Computed values

According to DFT-r2SCAN, YNiGa5 in P4/mmm has a plasma frequency of 5.78 eV, a rms Fermi velocity of 7.79 ×10⁵ m/s, a resistivity times mean free path of 12.1 ×10⁻¹⁶ Ω m², a lowest plasma frequency of 4.46 eV, a highest plasma frequency of 6.34 eV and a resistivity times mean free path along best axis of 10.3 ×10⁻¹⁶ Ω m².
According to r²SCAN+rVV10, ZnMo₆Te₆ (zinc molybdenum telluride) in C2, #5 has a plasma frequency of 1.04 eV, a rms Fermi velocity of 3.54 ×10⁵ m/s, a resistivity times mean free path of 214 ×10⁻¹⁶ Ω m², a lowest plasma frequency of 0.23 eV, a highest plasma frequency of 1.76 eV and a resistivity times mean free path along best axis of 82.6 ×10⁻¹⁶ Ω m².
At the DFT-r2SCAN level, Sr₂IrCu₃Ga₄ intermetallic in P4̄m2, #115 shows a plasma frequency of 4.62 eV, a rms Fermi velocity of 5.51 ×10⁵ m/s, a resistivity times mean free path of 14.0 ×10⁻¹⁶ Ω m², a lowest plasma frequency of 2.98 eV, a highest plasma frequency of 5.25 eV and a resistivity times mean free path along best axis of 10.8 ×10⁻¹⁶ Ω m².
According to DFT-r2SCAN, Zr (zirconium) in R3̄m, #166 has a plasma frequency of 4.29 eV, a rms Fermi velocity of 4.03 ×10⁵ m/s, a resistivity times mean free path of 11.7 ×10⁻¹⁶ Ω m², a lowest plasma frequency of 3.76 eV, a highest plasma frequency of 4.54 eV and a resistivity times mean free path along best axis of 10.8 ×10⁻¹⁶ Ω m².
According to DFT-r2SCAN, Ca3IrGa3 in C2/m has a plasma frequency of 2.79 eV, a rms Fermi velocity of 3.27 ×10⁵ m/s, a resistivity times mean free path of 22.2 ×10⁻¹⁶ Ω m², a lowest plasma frequency of 1.81 eV, a highest plasma frequency of 3.55 eV and a resistivity times mean free path along best axis of 14.7 ×10⁻¹⁶ Ω m².
At the DFT-r2SCAN level, YNiGa₆ intermetallic in P4/mmm, #123 shows a plasma frequency of 5.15 eV, a rms Fermi velocity of 8.76 ×10⁵ m/s, a resistivity times mean free path of 17.6 ×10⁻¹⁶ Ω m², a lowest plasma frequency of 3.85 eV, a highest plasma frequency of 5.69 eV and a resistivity times mean free path along best axis of 14.9 ×10⁻¹⁶ Ω m².
At the DFT-r2SCAN level, Fe₅Si₃ (iron silicide) in Im3̄m, #229 shows a plasma frequency of 1.86 eV, a rms Fermi velocity of 1.74 ×10⁵ m/s, a resistivity times mean free path of 28.1 ×10⁻¹⁶ Ω m² and a spin polarisation of current of 100 %.
At the DFT-r2SCAN level, ZrNbAl intermetallic in I4/mmm, #139 shows a plasma frequency of 4.36 eV, a rms Fermi velocity of 3.93 ×10⁵ m/s, a resistivity times mean free path of 10.9 ×10⁻¹⁶ Ω m², a lowest plasma frequency of 4.32 eV, a highest plasma frequency of 4.38 eV and a resistivity times mean free path along best axis of 10.4 ×10⁻¹⁶ Ω m².
According to DFT-r2SCAN, Hf₄CoCu₃ intermetallic in Pmm2, #25 has a plasma frequency of 2.42 eV, a rms Fermi velocity of 2.33 ×10⁵ m/s, a resistivity times mean free path of 21.8 ×10⁻¹⁶ Ω m², a lowest plasma frequency of 1.91 eV, a highest plasma frequency of 3.08 eV and a resistivity times mean free path along best axis of 15.0 ×10⁻¹⁶ Ω m².
At the DFT-r2SCAN level, Er₃Al₂ intermetallic in P4₂/mnm, #136 shows a plasma frequency of 1.20 eV, a rms Fermi velocity of 1.50 ×10⁵ m/s, a resistivity times mean free path of 56.6 ×10⁻¹⁶ Ω m², a lowest plasma frequency of 1.19 eV, a highest plasma frequency of 1.20 eV and a resistivity times mean free path along best axis of 55.8 ×10⁻¹⁶ Ω m².
At the r²SCAN+rVV10 level, Ba2AuAs3 in Fmmm shows a plasma frequency of 2.37 eV, a rms Fermi velocity of 4.33 ×10⁵ m/s, a resistivity times mean free path of 40.7 ×10⁻¹⁶ Ω m², a lowest plasma frequency of 1.46 eV, a highest plasma frequency of 2.83 eV and a resistivity times mean free path along best axis of 30.7 ×10⁻¹⁶ Ω m².
At the DFT-r2SCAN level, SrLaMgZn intermetallic in F4̄3m, #216 shows a plasma frequency of 3.87 eV, a rms Fermi velocity of 4.96 ×10⁵ m/s and a resistivity times mean free path of 16.9 ×10⁻¹⁶ Ω m².